compound, space group, method, Mn–O nearest-neighbor distance [Å], Cr–O nearest-neighbor distance [Å], Ni–O nearest-neighbor distance [Å]
NiMnCr2O6, #146, r²SCAN+U, 1.90, 1.96, 1.99